Calculated properties

Crystal & Symmetry & Functional & Root mean square Fermi speed [×10⁶ m/s] & Coupling weighted logarithmic mean phonon energy [meV] & Coupling weighted root mean square phonon energy [meV] & Lambda times mean square phonon energy [meV²] & Phonon energy below which half of lambda lies [meV] & Highest phonon energy [meV] \\
\hline
CrB-type HfAl & Cmcm & r2SCAN & 0.57 & 14 & 19 & 150 & 12 & 50 \\
PdBi & P6$_3$/mmc & r2SCAN & 1.04 & 7.8 & 9.6 & 42 & 7.6 & 22 \\
Y$_2$NiCu$_3$Ga$_4$ & P-4m2 & r2SCAN & 0.59 & 12 & 15 & 110 & 12 & 32 \\
Zr$_3$ZnC & Cmcm & r2SCAN & 0.33 & 16 & 22 & 240 & 16 & 69 \\